Computed values

* W₃ReS₄Se₄ (space group #44): r²SCAN+D3(BJ) unit-cell volume 462.0 Å³, number of atoms in the cell 24